Simulation summary

Formula & Space group & System & Theory & Result \\
\hline
CsVOF3 & Pbam & at 300 K & r²SCAN+U & third-order force as a percentage of the second-order force for classical thermal displacements 19 \\
lanthanum copper antimonide (La$_{3}$Cu$_{3}$Sb$_{4}$) & I$\bar{4}$3d & T = 300 K & r²SCAN & third-order force as a percentage of the second-order force for classical thermal displacements 16; percentage contribution of tunneling to thermal conductivity 11 \\